DFT results

MnHg2In4Sn2 in C2/m, no. 12 by r2SCAN => width of the hyperbolic energy window 0.00 eV, CIE 1976 a,b chroma 1, CIELAB L* 89, CIE a* 0.00, color coordinate b* 1, smallest principal value of ħω_p 2.90 eV